Calculated properties

- Hf$_4$SnS$_3$Se$_7$ (space group P3m1), +1.6% strain applied along the [1$\bar{1}$00] axis: HSE06+D3 calculated electronic band gap 0.95 eV
- TiPtPdZn (space group I$\bar{4}$m2): PET-OMat-S (machine-learned potential) C$_{44}$ 88.23 GPa, Hill-averaged Poisson ratio 0.329, longitudinal acoustic velocity (polycrystalline average) 4.821 km/s, transverse elastic wave velocity in the polycrystal 2.436 km/s, θ$_D$ from elastic constants 330.1 K
- Fd-3m TiW(110) [bcc (110)] on F-43m ZnSe(110): r2SCAN+rVV10 minimum distance across the interface d$_{min}$ 2.55 Å, interface dipole potential 0.416 eV
- RuSb$_2$(010) (Pnnm) on CdCl$_2$(0001) (R$\bar{3}$m): r2SCAN+rVV10 with HSE06 band edges VBO (RuSb$_2$ − CdCl$_2$) 3.53 eV, CBO (RuSb$_2$ − CdCl$_2$) -0.810 eV
- La$_2$YAu$_3$ (space group Cmmm): DFT-r2SCAN optical reflectivity R at 450 nm 48 %, optical reflectivity R at 550 nm 57 %, optical reflectivity R at 633 nm 57 %, optical reflectivity R at 650 nm 57 %
- CsYbI$_3$(001) surface (space group Pnma), t$_{film}$ = 8.3 Å: HSEsol (remark: 4f levels left out) calculated smallest valence-to-conduction band gap at the same k-point 4.717 eV
- Sc3MoO7 (space group C2221): r2SCAN+U shifted to the HSE06 gap refractive index extrapolated to infinite wavelength 2.30, ε$_∞$ 5.28, index of refraction at 589 nm 2.35, Δn (long-wavelength limit) 0.136, optical anisotropy Δn (589 nm) 0.186, direct absorption onset at α = 1 μm⁻¹ 1.87 eV
- Rh2GeSb (space group Pmn21): DFT-r2SCAN heat of formation -0.55 eV/atom
- AgHgF$_4$ (space group I4/mcm): DFT-HSE06 maximum absolute site-projected moment within Ag spheres 0.62 μ_B
- InGaNAs (space group R3m), -3% biaxial strain in the (0001) plane: N12 strain energy per atom 17.18 meV per atom, average in-plane normal stress (+ tensile, − compressive) -4.788 GPa
- Sn5O6 (space group P21/c): r2SCAN+rVV10 elastic stiffness C11 38.2 GPa, elastic stiffness C12 11.1 GPa, elastic stiffness C13 10.7 GPa, elastic stiffness C22 77.6 GPa, elastic stiffness C23 44.1 GPa, elastic stiffness C33 118 GPa
- AgAuAl$_2$O$_4$(11$\bar{2}$0) surface (space group P$\bar{6}$m2), t$_{film}$ = 4.3 Å: mBEEF calculated smallest valence-to-conduction band gap at the same k-point 0.878 eV
- Sr$_2$AgRuO$_6$ (space group R3), Mössbauer hyperfine parameters of 99Ru: DFT-r2SCAN Ru Mössbauer shift δ (w.r.t. Ru metal) 0.24 mm/s, Ru Mössbauer quadrupole coupling constant e²qQ -0.09 mm/s, main component V$_{zz}$ of the EFG tensor at Ru -1.18 ×10²¹ V/m², electric field gradient asymmetry η at the ruthenium nucleus 0.00
- ZnIn$_2$GeAs$_4$ (space group I$\bar{4}$2m): DFT (LDA) heat of formation -0.15 eV/atom
- Sr$_2$Fe$_3$O$_3$Se$_2$ (space group Pbam): DFT-r2SCAN rms atomic displacement of strontium per Cartesian direction at 298 K 0.093 Å, rms atomic displacement of iron per Cartesian direction at 298 K 0.096 Å, rms atomic displacement of oxygen per Cartesian direction at 298 K 0.095 Å, rms atomic displacement of selenium per Cartesian direction at 298 K 0.086 Å
- NiAu$_2$Cu (space group Pmmm): MACE-MPA-0 (machine-learned potential) average volume per atom 14.8 Å^3/atom
- Y6Al2C (space group Fm-3m): PET-OMAD-S (machine-learned potential) average volume per atom 24.6 Å^3/atom
- La$_6$CBi$_2$ (space group Fm$\bar{3}$m): r2SCAN+rVV10 real part of the dielectric function at 633 nm 1.3, imaginary relative permittivity (2nk) at 633 nm 10
- Ta$_3$GeSi$_5$(001) surface (space group C2), t$_{film}$ = 6.6 Å: DFT-PBEsol E$_{surf}$ 2.60 J m-2
- LaIr$_4$Ge$_2$ (space group P4$_2$/mnm): DFT-r2SCAN bulk modulus B$_0$ 204 GPa
- CsReO4 (space group Pnma), (001) surface, ending in O over O and Re: DFT-r2SCAN outward displacement of the outermost O atoms relative to the slab centre -0.06 Å
- palladium iodate (Pd(IO$_3$)$_2$) (space group Pbca), S substituting for O, 8c site (0.12, 0.68, 0.61): r2SCAN+rVV10 with HSE06 band edges number of unpaired electrons (q = +1) 1, number of unpaired electrons (q = 0) 0.00
- Ru2Pt (space group P-3m1): DFT-r2SCAN heat of formation 0.06 eV/atom
- Th$_2$S$_2$SeH$_2$ (space group R$\bar{3}$m): optB86b-vdW (remark: doubtful) harmonic mean of the directional hole effective masses 1.106 m0